Simulation summary

At the DFT (PBEsol) level, B2 AuMg shows a mean linear thermal expansion coefficient at 300 K of 19.08 10⁻⁶/K, a mean Grüneisen parameter at 300 K of 2.336, a heat capacity at constant pressure at 300 K of 49.48 J/(mol K) and an entropy at 298.15 K of 81.60 J/(mol K). In the lab, AuMg (Pm-3m) shows a heat capacity of 49.8 J/(mol K) (290 to 373 K, mean over 17-100 C).